Calculated properties

Na3In3RhO8 (R-3m) by r2SCAN meta-GGA → modulus of the indium nuclear quadrupole coupling e²Qq/h 155 MHz, maximum indium nuclear quadrupole resonance (NQR) frequency 25.7 MHz, principal component of the electric field gradient at the rhodium site 20.1 ×10²¹ V/m², quadrupole asymmetry parameter for rhodium 0.00
Ba2Ag2TeSF2 (P4mm) by r2SCAN meta-GGA → modulus of the sulfur nuclear quadrupole coupling e²Qq/h 0.389 MHz, maximum sulfur nuclear quadrupole resonance (NQR) frequency 0.195 MHz, principal component of the electric field gradient at the fluorine site -0.37 ×10²¹ V/m², quadrupole asymmetry parameter for fluorine 0.28
BaCaAlF7 (P2/c) by r2SCAN meta-GGA → modulus of the aluminum nuclear quadrupole coupling e²Qq/h 1.05 MHz, maximum aluminum nuclear quadrupole resonance (NQR) frequency 0.293 MHz
EuNi2P2 (I4/mmm) by r2SCAN meta-GGA → modulus of the nickel nuclear quadrupole coupling e²Qq/h 5.43 MHz, maximum nickel nuclear quadrupole resonance (NQR) frequency 2.72 MHz, principal component of the electric field gradient at the phosphorus site 6.96 ×10²¹ V/m², quadrupole asymmetry parameter for phosphorus 0.00